First-principles data

Task: estimate the r2SCAN+rVV10 result for RuOBrCl [Imm2, No. 44].
Answer: electron mass within layers 0.33 m_e, electron density of states mass 6.2 m_e, effective density of conduction states at 300 K 3.9e+20 per cm³, distance to the next conduction band of its spin 0.01 eV, hole mass 0.59 m_e and hole mass within layers 0.40 m_e